r²SCAN+U run on CsCuScF6 (space group Imma) finished: ⟨V_Bader⟩(Cs) = 38.9 Å³, ⟨V_Bader⟩(Cu) = 8.7 Å³, ⟨V_Bader⟩(Sc) = 8.1 Å³, ⟨V_Bader⟩(F) = 15.5 Å³
r²SCAN+rVV10 with HSE06 band edges run on Pnma NiGe(001) deposited on Fm-3m BaO(100) (remark: this method failed a lab check: a barrier's change between two metals on one substrate) finished: Schottky barrier Φ_n = 0.85 eV, Schottky barrier Φ_p = 2.38 eV
r2SCAN run on Sr2H3F (space group Pmc2_1) finished: m_e*[001] = 0.63 m0, electron effective mass m_e* along the b direction = 2.0 m0, m_e* along a = 2.7 m0
PET-OMat-S (machine-learned potential) run on Ti3PtZn2 (space group P4mm) finished: G_Hill = 44.06 GPa, Hill-averaged Young's modulus = 118.0 GPa, C11 = 141.0 GPa, C12 = 120.4 GPa, C13 = 105.2 GPa, C33 = 157.2 GPa
r²SCAN+rVV10 run on VTe2 (space group P-3m1) finished: calculated energy band gap = 0.00 eV
r²SCAN+rVV10 run on Ag2CdGeTe2Se2 (space group C2) finished: G = 13.3 GPa, Young's modulus = 36.1 GPa, ν = 0.36, crystal density = 5.92 g/cm³, bulk modulus = 42.7 GPa, A_U = 0.97
r²SCAN+rVV10 with HSE06 band edges run on C6H6N4O3Pb (space group P-1), S on O's site, site 2i at 0.19 0.34 0.51 (remark: further charges may be stable) finished: ZPL position for electron capture by a center of charge +1 = 2.89 eV, Franck–Condon relaxation energy on electron trapping by the +1 charge state = 1.02 eV, mean phonon energy ħω for electron capture at q = +1 = 63 meV, classical CC-diagram barrier to nonradiative electron trapping by a defect of charge +1 = 0.85 eV, peak photon energy emitted if electron capture by the +1 charge state is radiative = 1.86 eV, 300 K emission peak width (FWHM) for capture of a CBM electron by the +1 charge state = 0.65 eV
r2SCAN run on Zr2Zn3 (space group P4/mbm) finished: C11 = 138 GPa, C12 = 113 GPa, C13 = 87.6 GPa, C33 = 169 GPa, C44 = 93.7 GPa, C66 = 57.8 GPa
r2SCAN run on ZnGa2Se3S (space group P1) finished: G = 28.5 GPa, Young's modulus = 71.0 GPa, ν = 0.24, crystal density = 4.81 g/cm³, bulk modulus = 45.8 GPa, A_U = 0.87
RPA+ on r²SCAN's orbitals run on zincblende InP, chromium interstitial migration, +1 charge state, unpaired electrons: 5 finished: three-dimensional diffusion barrier = 0.73 eV
r2SCAN run on CoIrZnGe (space group F-43m) finished: density of states at the Fermi level = 0.28 per eV per atom
PBEsol run on ordered NbGa1.5Al2.5Si (space group P321) finished: G = 92 GPa, Young's modulus = 219 GPa